## ZnCa2N2 (C2/m, No. 12)
r2SCAN results
electron mass (at 11° from the normal to the bc plane): 0.23 m_e
electron mass (at 11° from c): 0.29 m_e
electron mass (along b): 0.50 m_e

## NpPaRb2O6 (P4/mmm, No. 123)
r2SCAN results
electron mass (in the ab plane): 5.1 m_e

## Sr2InReN4 (P-1)
r2SCAN results
electron mass (at 2° from the normal to the bc plane): 0.76 m_e
electron mass (at 7° from b): 1.9 m_e
electron mass (at 9° from the normal to the ab plane): 10 m_e

## TiCrAgSe4 (Ima2, No. 46)
r2SCAN results
electron mass (along c): 0.51 m_e
electron mass (along a): 1.2 m_e
electron mass (along b): 3.4 m_e

## SrLaAuS3 (Cmcm)
r2SCAN results
electron mass (along a): 0.30 m_e
electron mass (along c): 0.35 m_e
electron mass (along b): 0.35 m_e

## VK2Br2F4 (Fmmm, No. 69)
r²SCAN+U results
electron mass (along a): 30 m_e
electron mass (along c): 31 m_e

## BaGeS2 (P21/c, No. 14)
r²SCAN+rVV10 results
electron mass (along c): 0.74 m_e
electron mass (along b): 1.2 m_e
electron mass (normal to the bc plane): 3.1 m_e

## SnMgLi2S4 (I-4, No. 82)
r2SCAN results
electron mass (in the ab plane): 0.47 m_e
electron mass (along c): 0.62 m_e